formula, space group, case, functional, remark, result
RbYbS2, #166, -, r2SCAN+rVV10, -, "ε″ (interband, 3 eV) 1.7; ε″ (interband, 5 eV) 3.6"
Ir(111) on LaAlO3(11−20) (rhombohedral perovskite structure), -, -, r2SCAN+rVV10 with HSE06 band edges, -, Schottky barrier Φn 2.09 eV
K3LiHg2F9, #164, -, HSE06 hybrid DFT, -, maximum absolute local magnetic moment on Hg (atomic-sphere integration) 0.17 μ_B; maximum absolute local magnetic moment on F (atomic-sphere integration) 0.12 μ_B
WAlB, Cmcm, -, PBEsol + spin-orbit coupling, -, median phonon energy weighted by contribution to the resistivity at 77 K 16 meV
ScHfZrN3, #156, (10-13) surface, r2SCAN meta-GGA, -, E_surf 1.9 J/m2
ZrPtZn11, C2/m, -, r2SCAN meta-GGA, -, dip position in the reflection spectrum 480 nm; minimum reflectance of the dip 50 %
CsRb2Sn2F7, #12, -, r2SCAN meta-GGA, -, n(Sn 5p) per atom summed over filled states 1.0; normalized first moment of the occupied Sn 5p projected density of states about the VBM -3.63 eV; n(F 2p) per atom summed over filled states 5.7; normalized first moment of the occupied F 2p projected density of states about the VBM -4.02 eV
Sr3Ce2HfAs6, #12, -, HSE06 hybrid DFT, -, calculated Eg^dir 1.04 eV; bandgap calculated with spin–orbit coupling (SOC) 0.64 eV; calculated smallest same-k valence-to-conduction gap with SOC 0.87 eV
orthorhombic ZnGeN2, Pna21, (110) surface, r2SCAN meta-GGA, may be polar, E_surf 1.9 J/m2
Ga2GeO4, Ama2, "(100) surface, ending in half a plane of GeO over O", r2SCAN meta-GGA, -, E_surf 0.7 J/m2
WIr2Al8, #71, -, r2SCAN meta-GGA, "metallic, and in good metals electrons carry most of the heat", Pugh's ratio B/G 1.62; speed of longitudinal sound waves 6.17 km s⁻¹; transverse elastic wave velocity vt 3.59 km s⁻¹; average speed of sound 3.98 km s⁻¹; Debye temperature TD 480 K; minimum lattice contribution to the thermal conductivity 1.2 W/(m·K)
LuMoGe, #139, -, r2SCAN meta-GGA, -, calculated bandgap 0.0 eV